[HSE06] zinc-blende AsGa, P_i diffusion, q=+1: 3D migration energy barrier E_m = 0.72 eV
[RPA+ on HSE06's orbitals] rutile O2Sn, V_O-mediated N_O diffusion, q=+1 (remark: this method missed its lab check): barrier height for migration in the [0 0 1] direction = 2.01 eV
[r²SCAN] corundum Al2O3, V_O-mediated C_O diffusion, q=-2 (remark: At the highest saddle the closed shell isn't the lowest electronic state; this method missed its lab check): energy barrier for migration in three dimensions = 5.04 eV
[RPA+ on r2SCAN's orbitals] orthorhombic F3Y, H_i diffusion, q=-1 (remark: this method missed its lab check): energy barrier for migration in three dimensions = 0.43 eV
[r²SCAN] diamond-cubic C, V_C-mediated Ge_C diffusion, q=-2: 3D migration energy barrier E_m = 8.23 eV, energy of the highest-lying transition state in which the impurity atom moves = 8.23 eV
[RPA+ on HSE06's orbitals] AlN, C migration by the vacancy mechanism, wurtzite, on N's site, paired with a vacancy of N, charge +2 (remark: r2SCAN's value in the smaller cell, where this and the later corrections are taken, differs from the larger cell's by 0.22 eV; this method missed its lab check): ΔE_m for migration in the (0 0 1) plane = 3.42 eV
[r2SCAN on a learned potential's paths] vasilite (Pd16S7), sulfur vacancy diffusion, path: the easiest: E_m = 0.51 eV
[RPA+ on r2SCAN's orbitals] wurtzite OZn, Mg_i diffusion, q=+2 (remark: this method missed its lab check): ΔE_m for migration in the (0 0 1) plane = 1.01 eV
[r2SCAN on a learned potential's paths] cuprite Cu2O, Cu_i diffusion, ion charge: 1, path: the easiest: E_m = 0.42 eV
[HSE06] diamond-cubic Si, He_i diffusion, q=0: 3D migration energy barrier E_m = 0.73 eV
[r²SCAN] BN (space group P63/mmc), H migration by the interstitial mechanism, hexagonal, charge +1: ΔE_m for migration in the (0 0 1) plane = 0.80 eV, upper bound for the barrier height of long-range 3-D migration = 3.10 eV
[RPA+ on r2SCAN's orbitals] rutile GeO2, Ag_i diffusion, q=+1 (remark: this method missed its lab check): barrier height for migration in the [0 0 1] direction = 0.17 eV
[r²SCAN] InP (space group F-43m), Al migration by the vacancy mechanism, zinc-blende, on In's site, paired with a vacancy of In, charge -3: 3D migration energy barrier E_m = 2.18 eV, energy of the highest-lying transition state in which the impurity atom moves = 2.18 eV
[HSE06 on a learned potential's paths] tetragonal CdSe5Zn4 (space group I-4m2), Se_i diffusion, path: the easiest: E_m = 0.34 eV
[r²SCAN] bulk 2H-MoS2, Pd_i diffusion, q=0: ΔE_m for migration in the (0 0 1) plane = 0.59 eV
[r2SCAN+rVV10 on a learned potential's paths] Hf2Te3 (space group R-3), Te migration by the vacancy mechanism, path: the easiest: E_m = 1.78 eV